ZnSiAsP (space group I212121)
functional: AMSET without the carriers' screening of phonons (r2SCAN's bands fitted to HSE06's, with spin-orbit coupling)
AMSET carrier mobility at a p-type doping level of 10¹⁹ cm⁻³ and T = 600 K: 59 cm² V⁻¹ s⁻¹